DFT results

AuIn<sub>3</sub>Sr (space group No. 107) | r²SCAN | root mean square electron velocity on the Fermi surface 0.93 ×10⁶ m/s | ω<sub>log</sub> 8.0 meV | α²F(ω)/ω-weighted RMS phonon energy 10 meV | λ⟨(ħω)²⟩ 47 meV² | median phonon energy weighted by α²F(ω)/ω 8.6 meV | maximum phonon energy 22 meV